## LaSc(BO3)2 (R-3), holes
r2SCAN + spin-orbit coupling results
Seebeck coefficient at 600 K (doping 1e+18 per cm³): 815 μV/K
Seebeck coefficient at 600 K (doping 1e+19 per cm³): 616 μV/K
Seebeck coefficient at 600 K (doping 1e+20 per cm³): 419 μV/K
Seebeck coefficient at 600 K (doping 1e+21 per cm³): 224 μV/K

## ScNi2Ga2 (I4/mmm)
r2SCAN results
mean Bader charge (Sc): 1.64 e
mean Bader charge (Ni): -0.66 e
mean Bader charge (Ga): -0.16 e